At the r2SCAN meta-GGA level, Y<sub>2</sub>Pd<sub>3</sub>Au<sub>4</sub> in C2/m shows a states at Fermi level with spin-orbit coupling of 0.39 per eV per atom. At the r2SCAN meta-GGA level, KTiHF<sub>6</sub> in P1 shows an energy above hull of 30 meV/atom, a cohesive energy of 4.60 eV/atom and a density of 2.58 g/cm³. At the r2SCAN+rVV10 level, C<sub>22</sub>H<sub>12</sub>N<sub>6</sub>NiS<sub>4</sub> in P-1 shows an elastic constant (C24) of 5.9 GPa, an elastic constant (C25) of -4.1 GPa, an elastic constant (C26) of -5.8 GPa, an elastic constant (C34) of 5.8 GPa, an elastic constant (C35) of 6.5 GPa and an elastic constant (C36) of 1.3 GPa. According to r2SCAN meta-GGA, Ti2N2O in Cmc21 has a mean electron mass of 0.92 electron masses. According to r2SCAN meta-GGA, Ca2Au in C2/m has a unscreened plasma energy of free electrons of 3.87 eV, a least unscreened plasma energy over polarisations of 3.43 eV, a lowest plasmon of 2.93 eV, a width of clear window above plasmon of 0.00 eV, a plasmonic quality −ε1/ε2 at 633 nm of 1.4 and a sunlight absorbed by an opaque piece of 29 %. At the r2SCAN+rVV10 shifted to the HSE06 gap level, NaCl-type calcium monotelluride shows a refractive index at long wavelengths of 2.41, an electronic permittivity of 5.83, a refractive index at 589 nm of 2.58, an onset of direct absorption at 1 per μm of 3.51 eV, a calculated onset above band gap of 1.22 eV and an onset of direct absorption at 10 per μm of 3.57 eV. According to r2SCAN+D3(BJ), C<sub>22</sub>H<sub>12</sub>N<sub>2</sub>O<sub>2</sub>S in P-1 (at 1 GPa) has a lowest optical phonon at the zone centre (negative if imaginary) of 41.90 cm⁻¹. At the r2SCAN+U level, MgNiO<sub>2</sub> in Pm shows a volume of 11.8 Å³ per atom. At the r2SCAN+U level, CuNiCr<sub>2</sub>O<sub>8</sub> in C2/m shows a net moment of 0.00 μB per atom. According to HSE06 hybrid DFT, CsSnMoF6 in Imma has a calculated band gap of 3.39 eV. According to r2SCAN with HSE06 band edges, Tm on Mg's site in Mg2TaN3 in C2/m (site 4g at 0 0.34 0, in the growth that favours it most) (remark: further charges may be stable) has a formation energy with Fermi level at valence band top (charge +1) of -1.46 eV. At the r2SCAN+U level, Mn2P3O10 in P-1 shows an energy above hull of 43 meV/atom and a density of 2.62 g/cm³. At the r2SCAN meta-GGA level, ScMgSi in I4/mmm shows an electrons outside the atoms per formula unit of 0.33. According to r2SCAN+U, CsKNpCl6 in P-31c has a field gradient Vzz (Cs) of 3.57 ×10²¹ V/m², a field gradient's asymmetry (Cs) of 0.00, a quadrupole coupling size (Cs) of 0.296 MHz, a highest NQR line (Cs) of 0.063 MHz, a field gradient Vzz (K) of 1.47 ×10²¹ V/m² and a field gradient's asymmetry (K) of 0.00. At the r2SCAN+rVV10 shifted to the HSE06 gap level, Ag<sub>2</sub>CdGeTe<sub>3</sub>Se in Cm shows a refractive index at long wavelengths of 3.24, an electronic permittivity of 10.5, a refractive index at 589 nm of 2.94, a birefringence at long wavelengths of 0.182, a birefringence at 589 nm of 0.261 and an onset of direct absorption at 1 per μm of 0.66 eV. At the r2SCAN meta-GGA level, Co<sub>4</sub>Ag<sub>3</sub> in R-3m (+1.5% uniaxial strain along [11-20], other dimensions held) shows a net moment of 1.06 μB per atom. According to r2SCAN+rVV10, K<sub>3</sub>SbSe<sub>3</sub> in P2<sub>1</sub>3 has a mean Bader charge (K) of 0.80 e, a mean Bader charge (Sb) of 0.81 e and a mean Bader charge (Se) of -1.07 e. At the r2SCAN meta-GGA level, Ti<sub>7</sub>W<sub>6</sub> in R-3m shows a volume of 17.0 Å³ per atom. At the r2SCAN meta-GGA level, LaInS<sub>3</sub> in Pnma shows an electron density of states mass of 1.0 m_e, an effective density of conduction states at 300 K of 2.7e+19 per cm³, a distance to the next conduction band of 0.00 eV, a hole mass of 1.3 m_e, a hole density of states mass of 3.5 m_e and an effective density of valence states at 300 K of 1.6e+20 per cm³. At the r2SCAN+rVV10, from the optical spectrum level, LiSn2Te3 in Immm shows a plasma energy of the free electrons of 3.83 eV. According to r2SCAN meta-GGA, CePd2Ga3 in P6/mmm has a mean Bader basin volume (Ce) of 20.9 Å³, a mean Bader basin volume (Pd) of 18.7 Å³ and a mean Bader basin volume (Ga) of 16.5 Å³. At the r2SCAN meta-GGA level, SrPdCr<sub>2</sub>O<sub>8</sub> in P-3 shows a calculated least direct gap slope with log volume of 4.77 eV, a log moment slope with log volume of 0.10 and a hydrostatic bulk modulus of 10.6 GPa. At the r2SCAN meta-GGA level, Ti2Pd2Cu2InGa in P-4m2 shows an electrons per atom (filled shells, Ti 3d) of 2.9, a band centre from the Fermi level (filled shells, Ti 3d) of -1.97 eV, an electrons per atom (filled shells, Pd 4d) of 9.2, a band centre from the Fermi level (filled shells, Pd 4d) of -3.85 eV, an electrons per atom (filled shells, Cu 3d) of 9.7 and a band centre from the Fermi level (filled shells, Cu 3d) of -3.32 eV. According to MACE-MPA-0 (machine-learned potential), AgMgVSO<sub>3</sub> in P1 has a lowest optical phonon at the zone centre (negative if imaginary) of 37.77 cm⁻¹. According to strained cells' levels (r2SCAN, without spin-orbit coupling), ZnIn<sub>3</sub>AsSe<sub>4</sub> in P1 has a holes' deformation potential of 1.8 eV. At the r2SCAN meta-GGA level, Cu<sub>7</sub>P in Fm-3m shows a colour CIELAB (L*) of 87, a colour CIELAB (a*) of 1, a colour CIELAB (b*) of 5 and a colour CIELAB (C*) of 5. At the r2SCAN meta-GGA level, KZrS<sub>2</sub> in R-3m shows an energy of formation of -1.76 eV per atom. At the r2SCAN+rVV10 level, Ba<sub>2</sub>InTaS<sub>6</sub> in P2<sub>1</sub>/c shows an elastic constant (C44) of 36.7 GPa, an elastic constant (C55) of 34.2 GPa, an elastic constant (C66) of 28.1 GPa, an elastic constant (C15) of -1.6 GPa, an elastic constant (C25) of -0.5 GPa and an elastic constant (C35) of -0.5 GPa. According to HSE06+D3, Ni31Si12 in P321 has an energy of formation of -0.57 eV per atom. In experiments on it, the formation enthalpy is -1850 kJ/mol. At the r2SCAN meta-GGA level, SrCaBeP2 in Cmc21 shows a lowest optical phonon at the zone centre (negative if imaginary) of 89.10 cm⁻¹, a mean lattice thermal conductivity at 300 K of 1.876 W/(m K) and a mean lattice thermal conductivity at 300 K with a single isotope of each element of 1.879 W/(m K). According to r2SCAN meta-GGA, Sc<sub>2</sub>CoNi in Fm-3m has a site moments (Sc) of -0.18 μB, a site moments (Co) of 1.38 μB and a site moments (Ni) of 0.58 μB. At the r2SCAN meta-GGA level, PrRhGe3 in I4mm shows a bulk modulus of 107 GPa.